Calculated properties

With the RPA on formation and cohesion (on r2SCAN's orbitals), we obtain for sibirskite (BCaHO3) a RPA cohesive energy of 5.40 eV per atom and a RPA formation energy of -2.59 eV per atom.